DFT results

r2SCAN meta-GGA predicts that orthorhombic PtRhNiTi (Pmmm, #47) has a conventional cell volume (Z = 1) of 54.16 Å³. r2SCAN meta-GGA gives monoclinic Al3Ir2Mg2 (C2/m, #12) a conventional cell volume of 238.0 Å³ and a number of atoms in the cell of 14. r²SCAN+rVV10 gives YAl3Se6 (P1) a conventional cell volume (40 atoms) of 1039 Å³. DFT (PBEsol) predicts that tetragonal Al4P2AsSb (I-4, #82) has a conventional cell volume of 367.4 Å³ and a number of formula units Z of 2. PET-OMat-S (machine-learned potential) predicts that calcite-type GaBO3 (R-3c) has a conventional cell volume (hexagonal axes, 30 atoms) of 267.9 Å³. r²SCAN+U gives tetragonal NbMnBa2O6 (I4/mmm, #139) a conventional cell volume of 269.4 Å³, a number of atoms in the cell of 20 and a volume per atom of 13.47 Å³. RPBE+D3 predicts that CuPt-ordered AlGaAs2 (R3m, #160) has a conventional cell volume (hexagonal axes) of 279.3 Å³, a number of formula units Z of 3 and a volume per atom of 23.28 Å³. SevenNet-0 (machine-learned potential) predicts that trigonal TlKS (P3m1, #156) has a conventional cell volume (Z = 1) of 113.8 Å³ and a volume per atom of 37.93 Å³. r2SCAN meta-GGA gives rhombohedral TaCoNi2O6 (R3, #146) a conventional cell volume (hexagonal axes) of 306.3 Å³ and a number of formula units Z of 3. DFT-LDA gives cubic Zn7Rh (Fm-3m, #225) a conventional cell volume of 416.2 Å³ and a number of atoms in the cell of 32. DFT (PBEsol) predicts that orthorhombic Al4GaAs5 (Imm2, #44) has a conventional cell volume of 457.9 Å³, a number of formula units Z of 2 and a volume per atom of 22.89 Å³. r²SCAN+rVV10 gives tetragonal YLiTe2 (I4_1/amd, #141) a conventional cell volume of 457.3 Å³ and a number of formula units Z of 4. r2SCAN meta-GGA predicts that LuCuSe2 (R-3m) has a conventional cell volume (hexagonal axes, 12 atoms) of 328.7 Å³. HSE06 hybrid DFT gives monoclinic BiTeOF7 (Cc, #9) a conventional cell volume (40 atoms) of 704.8 Å³ and a volume per atom of 17.62 Å³. r²SCAN+D3(BJ)-ATM predicts that SrCu3O4 (Cmmm) has a conventional cell volume (16 atoms) of 209.4 Å³. SevenNet-l3i5+D3(BJ) (machine-learned potential) predicts that YNbO4 (P2/c) has a conventional cell volume of 148.8 Å³, a number of atoms in the cell of 12 and a volume per atom of 12.40 Å³. rVV10 gives orthorhombic MgS (magnesium sulfide) (Cmcm, #63) a conventional cell volume of 163.3 Å³, a number of atoms in the cell of 8 and a volume per atom of 20.41 Å³. r2SCAN meta-GGA gives tetragonal ZnAuNi (I4mm, #107) a conventional cell volume (6 atoms) of 82.26 Å³ and a volume per atom of 13.71 Å³. r2SCAN meta-GGA gives orthorhombic Sn2Pr (Cmmm, #65) a conventional cell volume of 343.8 Å³ and a number of formula units Z of 4. r2SCAN meta-GGA predicts that orthorhombic ZnCuTi2Ge2 (Pmn2_1, #31) has a conventional cell volume (12 atoms) of 178.1 Å³. r²SCAN+U gives monoclinic Sr2MnB2O6 (C2/m, #12) a conventional cell volume of 260.0 Å³ and a number of atoms in the cell of 22. r²SCAN+rVV10 predicts that triclinic C26H34N4 (P-1, #2) has a conventional cell volume of 502.4 Å³ and a number of atoms in the cell of 64. DFT (PBEsol) predicts that orthorhombic AlGa2As3 (Imm2, #44) has a conventional cell volume (Z = 2) of 273.3 Å³ and a volume per atom of 22.77 Å³. r²SCANh gives Cd2BeO3 (Cmc21) a conventional cell volume of 286.8 Å³ and a number of atoms in the cell of 24. SevenNet-0 (machine-learned potential) predicts that Ti2NO (R-3m) has a conventional cell volume (hexagonal axes, 12 atoms) of 115.5 Å³. DFT-LDA gives Ir7Sn (Fm-3m) a conventional cell volume (32 atoms) of 463.7 Å³. r²SCAN+rVV10 gives Cs3Gd2I9 (P63/mmc) a conventional cell volume of 1289 Å³, a number of formula units Z of 2 and a volume per atom of 46.05 Å³. HISS predicts that CuPdAs (P4/nmm) has a conventional cell volume (Z = 2) of 88.73 Å³. DFT (PBEsol) gives hexagonal Rh5Y (P6/mmm, #191) a conventional cell volume (Z = 1) of 98.04 Å³. r2SCAN meta-GGA gives triclinic AgY3O6 (P-1, #2) a conventional cell volume of 134.9 Å³ and a number of atoms in the cell of 10. r2SCAN meta-GGA gives monoclinic CdZn2MgO4 (Pm, #6) a conventional cell volume of 103.2 Å³, a number of formula units Z of 1 and a volume per atom of 12.90 Å³. DFT (PBEsol) predicts that sphalerite (zinc sulfide) has a conventional cell volume of 153.2 Å³ and a number of atoms in the cell of 8.